C₁₄H₂₀CoN₁₀O₈ in P1̄, No. 2
functional: r²SCAN+rVV10
V/N: 8.8 A^3/atom